Calculations on triclinic InAlSn3N4 [P1, triclinic] with DFT (r2SCAN) yield a conventional cell volume of 571.7 Å³, a number of atoms in the cell of 36 and a volume per atom of 15.88 Å³.

With MACE-MPA-0 (machine-learned potential), we obtain for orthorhombic AgZn2AlO4 [Fmm2, orthorhombic] a unit-cell volume (Z = 4) of 406.0 Å³ and a volume per atom of 12.69 Å³.

With BLYP, we obtain for cubic Ag3Sn [Pm-3m, cubic] a volume of the unit cell of 85.33 Å³, a number of formula units Z of 1 and a volume per atom of 21.33 Å³.

Calculations on trigonal KAgNiCl6 [P312, trigonal] with r2SCAN+U+rVV10 yield a conventional cell volume of 236.0 Å³ and a number of atoms in the cell of 9.

With PET-MAD-S 1.6 (machine-learned potential), we obtain for trigonal Cs2LaAgI6 [P-3m1, trigonal] a volume of the unit cell of 450.9 Å³ and a number of atoms in the cell of 10.

With DFT (PBE), we obtain for orthorhombic ordered Ba1.5Sr0.5Bi [Immm, orthorhombic] a unit-cell volume (12 atoms) of 540.3 Å³.

Calculations on alpha-Sn [Fd-3m] with DFT (LDA) yield a unit cell volume (8 atoms) of 274.4 Å³.

With r2SCAN+U, we obtain for trigonal Fe2O(CO3)2 [P321, trigonal] a volume of the conventional unit cell (33 atoms) of 591.4 Å³.

With DFT (r2SCAN), we obtain for monoclinic CsCu3Si4O12 [C2/m, monoclinic] a volume of the conventional unit cell of 508.8 Å³, a number of formula units Z of 2 and a volume per atom of 12.72 Å³.

Calculations on Cd3CSe [Pmmm] with SevenNet-l3i5 (machine-learned potential) yield a volume of the unit cell of 112.2 Å³ and a number of atoms in the cell of 5.

With r2SCANh, we obtain for Li7SiSb [P3m1] a unit cell volume of 145.3 Å³ and a number of atoms in the cell of 9.

With DFT (r2SCAN), we obtain for Ba4AsP [P4/mmm] a unit-cell volume of 234.0 Å³ and a number of formula units Z of 1.

With DFT (r2SCAN), we obtain for tetragonal Y2TiGaN [P4/mmm, tetragonal] a unit cell volume of 95.20 Å³ and a number of formula units Z of 1.

Calculations on trigonal Al4N3P [P3m1, trigonal] with HSEsol yield a cell volume of 98.16 Å³, a number of atoms in the cell of 8 and a volume per atom of 12.27 Å³.

With DFT (r2SCAN), we obtain for orthorhombic AgNa4Cl5 [Immm, orthorhombic] a unit cell volume (Z = 2) of 437.6 Å³ and a volume per atom of 21.88 Å³.

Calculations on orthorhombic Ag2MgI4 [Cmmm, orthorhombic] with DFT (PBEsol) yield a unit cell volume (Z = 2) of 428.0 Å³ and a volume per atom of 30.57 Å³.

Calculations on trigonal CsScMnCl6 [P312, trigonal] with DFT (r2SCAN) yield a unit cell volume (Z = 1) of 291.0 Å³ and a volume per atom of 32.33 Å³.

With PBE+D3, we obtain for cubic GaSb a volume of the unit cell (8 atoms) of 238.6 Å³.

Calculations on tetragonal ordered Hf0.5Zr0.25Ti0.25O2 [P-42m, tetragonal] with CHGNet 0.3.0 (machine-learned potential) yield a cell volume of 132.2 Å³ and a number of atoms in the cell of 12.

Calculations on rhombohedral SrLaH6 [R-3m, rhombohedral] with DFT (r2SCAN) yield a unit cell volume (hexagonal axes) of 275.5 Å³, a number of formula units Z of 3 and a volume per atom of 11.48 Å³.

Calculations on rhombohedral NaAgClBr [R3m, rhombohedral] with DFT (PBEsol) yield a cell volume V (hexagonal axes) of 272.9 Å³ and a number of atoms in the cell of 12.

With BEEF-vdW, we obtain for trigonal BaScCoO6 [P312, trigonal] a unit cell volume of 139.4 Å³, a number of atoms in the cell of 9 and a volume per atom of 15.49 Å³.

With r2SCAN+rVV10, we obtain for rhombohedral KInBr2 [R-3m, rhombohedral] a unit cell volume (hexagonal axes, Z = 3) of 424.4 Å³ and a volume per atom of 35.37 Å³.

Calculations on rock salt ZrN with rSCAN yield a volume of the conventional unit cell (Z = 4) of 95.64 Å³ and a volume per atom of 11.96 Å³.